## As1 Br2 Ga1 H2 (C2221, No. 20)
a learned potential, harmonic, at constant volume, on a structure that the potential relaxed and DFT didn't results
lattice specific heat Cv at 298 K (harmonic phonons, ML potential): 112.8 J/(mol K)

## K2CdSiS4 (I-42m)
a learned potential, harmonic, at constant volume, on a structure that the potential relaxed and DFT didn't results
lattice specific heat Cv at 298 K (harmonic phonons, ML potential): 178.4 J/(mol K)

## tricalcium tungstate (Ca3WO6) (R-3, No. 148)
PBEsol, quasi-harmonic to first order, at constant pressure results
constant-pressure heat capacity at 300 K calculated with PBEsol: 198 J/(mol K)

## Ga2 Nb5 Sc1 Si2 (Amm2, No. 38)
PBEsol, quasi-harmonic to first order, at constant pressure, with the electrons' part, if any results
constant-pressure heat capacity at 300 K calculated with PBEsol: 229 J/(mol K)

## Ir3Ni (P-6m2)
DFT (PBEsol) results
frequency of the lowest Γ-point optical mode (negative values denote imaginary frequencies): 84.64 cm-1
mean coefficient of linear thermal expansion at T = 300 K: 7.012 10⁻⁶/K
CTE perpendicular to c at 300 K: 5.722 10⁻⁶/K
c-axis coefficient of thermal expansion (CTE) at 300 K: 9.591 10⁻⁶/K
Grüneisen parameter at 300 K: 2.347
Cp at 300 K: 100.32 J/(mol K)

## Li1 Se4 V2 (C2/m, No. 12), double counting: fixed, kelvin: 600
PBEsol+DMFT at 600 K with a fixed double counting results
relative DMFT spectral weight of the magnetic ions at the poorer gap edge (taken as 0 for no gap or a gap set by a wide band): 0.0 %
electronic heat capacity coefficient by DMFT: 58.1 mJ/(mol K²)

## Tm1 Zn2 (Imma, No. 74)
r2SCAN, quasi-harmonic to first order, at constant pressure, with the electrons' part, if any results
heat capacity at constant pressure at 300 K (r2SCAN): 75.0 J/(mol K)

## Dy3Hg3Sn2 (Cmcm)
a learned potential, quasi-harmonic to first order, at constant pressure, on a structure that the potential relaxed and DFT didn't results
MLIP-predicted specific heat at constant pressure at 300 K: 202.4 J/(mol K)